DFT-LDA run on WMoSe2Te2 (P3m1) finished: calculated band gap = 0.50 eV
HSE06 hybrid DFT run on Na3Ac3Se2S4 (P-3m1) finished: calculated band gap = 3.33 eV
r2SCAN meta-GGA run on LuUO4 (I4_1/amd) finished: calculated band gap = 0.18 eV
GW (G0W0 from PBE) run on RbSnAs (P63mc), on the lattice of KSnAs (remark: doubtful: the step to a band edge, which was taken from another method's bands, may not hold here) finished: calculated band gap = 0.57 eV
HSE06 hybrid DFT run on LiNbBr6 (R-3) finished: calculated band gap = 2.12 eV
GW (G0W0 from PBE) run on B1 strontium monoxide, biaxially strained by -0.5% in the (111) plane finished: calculated band gap = 4.90 eV [lab value: unstrained SrO (Fm-3m): band gap 5.77 eV]
HSE06 hybrid DFT run on ZrBr4 (P21/c) finished: calculated band gap = 2.54 eV
HSE06 hybrid DFT run on Al3NP2 (P3m1) finished: calculated band gap = 0.93 eV
HSE06 hybrid DFT run on Sb6O13 (Cm) finished: calculated band gap = 2.92 eV
r2SCAN+U run on NiMoO4(OH) (P-1) finished: calculated band gap = 0.60 eV
DFT (PBEsol) run on InAl2P3 (I-4m2), on the lattice of GaAl2P3 finished: calculated band gap = 1.30 eV
r2SCAN meta-GGA run on RbSc(SeO4)2 (P-3) finished: calculated band gap = 4.85 eV
r2SCAN+rVV10 run on graphite (carbon) (P6_3/mmc) finished: calculated band gap = 0.00 eV [lab value: band gap 0.0 eV (graphite, 0 K)]
r2SCAN meta-GGA run on MgMnSi (P4/nmm) finished: calculated band gap = 0.00 eV
r2SCAN meta-GGA run on Ba5Sn3 (I4/mcm) finished: calculated band gap = 0.00 eV
WC run on MgHgZn2O4 (P3m1) finished: calculated band gap = 0.00 eV